Simulation summary

Within HSE06, Fe4HfSi3 in P4/mmm (-3% biaxial strain in the (001) plane) is found to have an energy difference ΔE with respect to the unstrained lattice of 36.75 meV atom⁻¹ and an average in-plane normal stress (+ tensile, − compressive) of -18.06 GPa. ZrO₂ in No. 137 (uniaxially strained by +3% along [100]) was studied in r2SCAN, where its energy difference ΔE with respect to the unstrained lattice equals 7.052 meV atom⁻¹ and its longitudinal stress in uniaxial tension (+) or compression (−) equals 6.736 GPa. Within r2SCAN+D3(BJ), Pt₂TiS₂Se₄ in No. 8 (shear strain of +4.5% between the [100] and [010] directions) is found to have an energy difference ΔE with respect to the unstrained lattice of 6.022 meV atom⁻¹ and a σ_shear of 2.042 GPa. SnSTe in No. 24 (uniaxially strained by -3% along [100]) was studied in PBEsol, where its energy difference ΔE with respect to the unstrained lattice equals 1.734 meV atom⁻¹ and its longitudinal stress in uniaxial tension (+) or compression (−) equals -0.560 GPa. Within r2SCAN, KLaS2 in R-3m (-3% uniaxial strain along [1-100]) is found to have an energy difference ΔE with respect to the unstrained lattice of 5.769 meV atom⁻¹ and a longitudinal stress in uniaxial tension (+) or compression (−) of -2.062 GPa. Within PBEsol, InVO4 in I41/a (+4.5% shear strain between [100] and [001]) is found to have an energy difference ΔE with respect to the unstrained lattice of 2.074 meV atom⁻¹ and a σ_shear of 1.348 GPa. Bi₂In₂Se₅ in No. 164 (biaxial ε∥ = -4.5%, (0001) plane) was studied in HSE06+D3(BJ), where its energy difference ΔE with respect to the unstrained lattice equals 28.78 meV atom⁻¹ and its average in-plane normal stress (+ tensile, − compressive) equals -3.939 GPa. Within rVV10, Te4As3PI4 in P3m1 (+2.4% uniaxial strain along [1-100], other dimensions held) is found to have an energy difference ΔE with respect to the unstrained lattice of 3.629 meV atom⁻¹ and a longitudinal stress in uniaxial tension (+) or compression (−) of 1.454 GPa. NbTaAs₄ in No. 8 ([001] axis strained by +3%, remaining dimensions unchanged) was studied in GAM, where its energy difference ΔE with respect to the unstrained lattice equals 10.25 meV atom⁻¹ and its longitudinal stress in uniaxial tension (+) or compression (−) equals 6.341 GPa. Cd₃MgS₂Se₂ in No. 160 (biaxial ε∥ = +2%, (0001) plane) was studied in PBEsol, where its energy difference ΔE with respect to the unstrained lattice equals 5.758 meV atom⁻¹ and its average in-plane normal stress (+ tensile, − compressive) equals 2.377 GPa. Within MACE-MPA-0 (machine-learned potential), IrAuS4 in P2/m (+0.75% biaxial strain in the (001) plane) is found to have an energy difference ΔE with respect to the unstrained lattice of 1.093 meV atom⁻¹ and an average in-plane normal stress (+ tensile, − compressive) of 1.199 GPa. Pt7Cu in Fm-3m (+2% uniaxial strain along [111]) was studied in GFN1-xTB (tight binding), where its energy difference ΔE with respect to the unstrained lattice equals 0.595 meV atom⁻¹ and its longitudinal stress in uniaxial tension (+) or compression (−) equals 0.643 GPa. ZnMgS₂ in No. 122 (uniaxially strained by +3% along [110]) was studied in r2SCAN, where its energy difference ΔE with respect to the unstrained lattice equals 3.993 meV atom⁻¹ and its longitudinal stress in uniaxial tension (+) or compression (−) equals 2.006 GPa. Within HSE06, RhIrBaO₆ in No. 149 (uniaxially strained by -1% along [0001]) is found to have an energy difference ΔE with respect to the unstrained lattice of 0.398 meV atom⁻¹ and a longitudinal stress in uniaxial tension (+) or compression (−) of -0.856 GPa. CoZrSi in No. 62 (biaxial ε∥ = -1.2%, (010) plane) was studied in SevenNet-0 (machine-learned potential), where its energy difference ΔE with respect to the unstrained lattice equals 2.363 meV atom⁻¹ and its average in-plane normal stress (+ tensile, − compressive) equals -2.142 GPa. Sn₂AgSe₃ in No. 71 (+2% equibiaxial strain in (001), other strain components zero) was studied in SevenNet-0 (machine-learned potential), where its energy difference ΔE with respect to the unstrained lattice equals 7.141 meV atom⁻¹ and its average in-plane normal stress (+ tensile, − compressive) equals 2.176 GPa.